We ran r2SCAN meta-GGA on Na2Mg2US6 [#12] and found that its calculated Eg^dir is 1.11 eV and its calculated SOC-corrected band gap is 0.97 eV.

When C10H10N2O8S2Zn [P-1] is calculated with HSE06 hybrid DFT, the calculated Eg^dir is 3.91 eV and the calculated SOC-corrected band gap is 3.91 eV.

We ran HSE06 hybrid DFT on Cs3TlSe3 [C2/m] and found that its calculated Eg^dir is 2.48 eV, its calculated SOC-corrected band gap is 2.36 eV and its calculated smallest same-k valence-to-conduction gap with SOC is 2.36 eV.

When CaLa2IrO6 [#14] is calculated with HSE06 hybrid DFT, the calculated Eg^dir is 1.56 eV.

We ran HSE06 hybrid DFT on Ag2UO2F4 [#12] and found that its calculated Eg^dir is 3.72 eV, its calculated SOC-corrected band gap is 3.38 eV and its calculated smallest same-k valence-to-conduction gap with SOC is 3.48 eV.

When Mg4V2O9 [P-3c1] is calculated with HSE06 hybrid DFT, the calculated Eg^dir is 3.57 eV and the calculated SOC-corrected band gap is 3.49 eV.

When CuMnFe4O8 [#216] is calculated with HSE06 hybrid DFT, the calculated Eg^dir is 1.88 eV.

We ran HSE06 hybrid DFT on magnesium metasilicate (MgSiO3) [#33] and found that its calculated Eg^dir is 6.76 eV and its calculated SOC-corrected band gap is 6.76 eV. When MgSiO3 (enstatite, Pbca) is measured, the band gap is 8.8 eV (300 K, normal-incidence specular reflectance).

We ran r2SCAN meta-GGA on Cu2MgS2 [#164] and found that its calculated Eg^dir is 1.55 eV.

When MgPH [#40] is calculated with HSE06 hybrid DFT, the calculated Eg^dir is 3.13 eV, the ρ is 1.77 g cm⁻³ and the E_compound − E_competing phases is 43 meV per atom.

When ordered RuSe0.5S1.5 [#148] is calculated with HSE06 hybrid DFT, the calculated Eg^dir is 1.64 eV.

When SnNbF6 [C2/m] is calculated with HSE06 hybrid DFT, the calculated Eg^dir is 2.26 eV.